Computed values

With DFT-r2SCAN, we obtain for Zn2Mg4Ba (#65) a Drude plasma frequency of 5.49 eV, a Fermi velocity v_F (rms) of 7.05 ×10⁵ m/s, a bulk resistivity × electron mean free path of 12.2 ×10⁻¹⁶ Ω m², a minimum plasma energy ħω_p of 4.83 eV, a Drude plasma energy (maximum over directions) of 5.92 eV and a ρλ along the most favorable axis of 10.4 ×10⁻¹⁶ Ω m².